Calculations on NaLiTeO4 [I-4, No. 82] (uniaxially strained by +0.8% along [110]) with DFT (PBEsol) (remark: without LO-TO splitting) yield an ω_max(Γ) of 769 cm-1.

Calculations on MgMnSnO4 [Imma, No. 74] with r2SCAN+U yield a ΔE_hull of 0.0 meV per atom, a volumetric mass density of 5.17 g/cc and a heat of formation with spin-orbit effects included of -2.306 eV atom⁻¹.

With r2SCAN+U, we obtain for NiInTeO6 [P42nm, No. 102] (600 K) a κ_L of 4.1 W/(m K), an isotopically pure κ_ph of 4.2 W/(m K), a lattice thermal conductivity including grain-boundary scattering (100 nm grains) of 3.5 W/(m K), a thermal diffusivity due to phonons of 1.2 mm²/s, a volumetric heat capacity at constant volume of 3.36 MJ/(m³ K) and a heat-capacity-weighted phonon–phonon linewidth in per cent of frequency of 3.1.

Calculations on a S monovacancy (VS) in ordered Mg0.8Hg0.2S [R3m, No. 160] (3a (0, 0, 0.95)) with r2SCAN with HSE06 band edges (remark: further charges may be stable) yield a zero-phonon line for hole capture in charge state -2 of 1.93 eV, a Franck-Condon shift d_FC for capture of a hole by a center of charge -2 of 0.53 eV, a ⟨ħω⟩ (h⁺ capture, initial q = -2) of 26 meV, a classical barrier height E_b for nonradiative h⁺ capture at q = -2 of 0.92 eV, a vertical emission energy for radiative hole capture by the -2 state of 1.40 eV and a 300 K emission peak width (FWHM) for capture of a VBM hole by the -2 charge state of 0.41 eV.

Calculations on RaSbO2I [Cmcm, No. 63] with r2SCAN+rVV10 yield a ΔE_hull of 0.0 meV per atom, an E_coh per atom of 4.37 eV atom⁻¹, a volumetric mass density of 6.55 g/cc and a heat of formation with spin-orbit effects included of -2.035 eV atom⁻¹.

Calculations on Nb2MoZn [P4/mmm, No. 123] (uniaxially strained by -0.75% along [110]) with PBEsol+DMFT yield a long-time d-shell moment in the paramagnet (maximum over sites) of 0.090 μ_B, a max. d-shell μ_inst of 1.758 μ_B and a quasiparticle mass renormalisation of 1.095.

With PBE0, we obtain for La on Hf's site next to Y on Hf's site in HfZrO4 [Pc] (an ordered alloy) an E_b (energy cost of separating the pair) for La_Hf[0] + Y_Hf[0] ⇌ (La_Hf–Y_Hf)[0] of 0.82 eV and an E_b (energy cost of separating the pair) for La_Hf[−] + Y_Hf[−] ⇌ (La_Hf–Y_Hf)[2−] of -0.18 eV.

Calculations on the (210) face of A15 V3Si [Pm-3n, No. 223] with RPBE yield a DFT-RPBE adsorption energy E_ad of molecularly adsorbed N2 of -2.32 eV.

Calculations on Co2Ni2CuRu2 [Pm, No. 6] with HSE06 hybrid DFT yield a net magnetic moment μ of 1.17 μB per atom.

Calculations on the (010) face of bonshtedtite (Na3Fe(CO3)(PO4)) (outermost layer a half layer of Na, subsurface O) with r2SCAN+U yield a displacement of surface sodium atoms away from the middle of the slab of -0.10 angstrom.

With HSE06 hybrid DFT, we obtain for substitutional Al on the Zr site (AlZr) in Zr3GeO8 [I-42m, No. 121] (4d position, fractional coordinates 0, 0.5, 0.25) (remark: further charges may be stable) a (2+/3+) triple donor level above the valence band of 0.68 eV, a (2+/3+) triple donor level below the conduction band of 5.04 eV, a (−/2+) transition level above the valence band of 1.06 eV and a (−/2+) transition level below the conduction band of 4.66 eV.

Calculations on La2Pt4AgSi3 [P-4m2] with r2SCAN meta-GGA (remark: metallic, and in good metals electrons carry most of the heat) yield a B/G of 4.56, a longitudinal sound velocity of 4.13 km/s, a shear-wave speed c_s of 1.70 km/s, an average speed of sound of 1.93 km/s, a Debye temperature (Θ_D) of 215 K and an amorphous limit of the lattice thermal conductivity of 0.59 W/(m K).